Computed values

Q: What does MACE-MPA-0 (machine-learned potential) give for intermetallic CsRbCa2Bi2 (P4mm)?
A: The unit cell volume is 262.4 Å³ and the number of formula units Z is 1.

Q: What does r2SCAN+rVV10 give for La4GeSiSe2 (Imma)?
A: The unit-cell volume is 949.1 Å³, the number of formula units Z is 4 and the volume per atom is 29.66 Å³.

Q: What does PET-OMAD-S (machine-learned potential) give for KAuTe (potassium gold telluride) (P63/mmc)?
A: The unit-cell volume is 184.5 Å³ and the number of formula units Z is 2.

Q: What does HSEsol give for VB3 (C2/m)?
A: The volume of the conventional unit cell is 119.7 Å³ and the number of atoms in the cell is 16.

Task: estimate the r²SCAN result for intermetallic WRu3Cu2 (P4/mmm).
Answer: conventional cell volume 80.37 Å³ and number of atoms in the cell 6

Q: What does GGA-PBEsol give for TiNbN2 (titanium niobium nitride) (P4/mmm)?
A: The unit cell volume (4 atoms) is 39.73 Å³ and the volume per atom is 9.933 Å³.

Q: What does r²SCAN give for NaYSi2 (sodium yttrium silicide) (Amm2)?
A: The cell volume V is 176.2 Å³ and the number of atoms in the cell is 8.

Q: What does GGA-PBEsol give for Sn3GeSi2 (P-1) (remark: doubtful: it relaxed to a cell whose proportions differ from the given one's by over 8%)?
A: The unit-cell volume is 325.9 Å³, the number of atoms in the cell is 12 and the volume per atom is 27.16 Å³.

Task: estimate the r²SCAN result for intermetallic FrTl2In (P21/m).
Answer: volume of the conventional unit cell 308.2 Å³ and number of atoms in the cell 8

Task: estimate the r²SCAN result for Li2SrAs2 (I4/mmm).
Answer: cell volume V (Z = 2) 204.9 Å³

Task: estimate the DFT-LDA result for ScGa3O6 (scandium gallium oxide) (Cm).
Answer: volume of the conventional unit cell (Z = 2) 218.4 Å³

Q: What does EAM (force field) give for intermetallic W4Re (C2/m)?
A: The volume of the conventional unit cell is 151.5 Å³, the number of formula units Z is 2 and the volume per atom is 15.15 Å³.

Task: estimate the r²SCAN result for In3Al2P5 (indium aluminum phosphide) (Cm).
Answer: unit cell volume 469.6 Å³ and number of formula units Z 2

Task: estimate the WC result for Y3Sc3CuSi2 (yttrium scandium copper silicide) (P-62m).
Answer: unit-cell volume (Z = 1) 196.3 Å³

Q: What does GGA-PBEsol give for Cd2BeS2Se (Imm2)?
A: The cell volume is 260.8 Å³, the number of atoms in the cell is 12 and the volume per atom is 21.73 Å³.

Task: estimate the GGA-PBEsol result for ordered Ga0.5Al0.5N (P3m1).
Answer: cell volume (4 atoms) 43.71 Å³

Q: What does PET-OMat-S (machine-learned potential) give for In5P4Sb (R3m)?
A: The cell volume (hexagonal axes) is 848.4 Å³ and the number of formula units Z is 3.

Task: estimate the r2SCAN+rVV10 result for CsYS2 (cesium yttrium sulfide) (R-3m).
Answer: unit-cell volume (hexagonal axes) 343.9 Å³ and number of atoms in the cell 12

Task: estimate the WC result for ilmenite-type ZnSnO3.
Answer: volume of the conventional unit cell (hexagonal axes) 347.4 Å³, number of atoms in the cell 30 and volume per atom 11.58 Å³

Q: What does GGA-PBEsol give for intermetallic VSn2 (P6222)?
A: The unit cell volume is 171.7 Å³ and the number of formula units Z is 3.

Task: estimate the r²SCAN result for ordered TiGe0.5Si1.5 (Pmmn).
Answer: cell volume (12 atoms) 175.8 Å³

Q: What does r²SCAN give for intermetallic Sc3RuLi2 (P4/mmm)?
A: The volume of the conventional unit cell is 124.8 Å³ and the number of formula units Z is 1.

Task: estimate the r²SCAN result for cubic perovskite BaMoO3.
Answer: volume of the unit cell 66.04 Å³ and number of formula units Z 1

Q: What does GGA-PBEsol give for intermetallic Al5Zn (Pmma)?
A: The cell volume (12 atoms) is 192.4 Å³.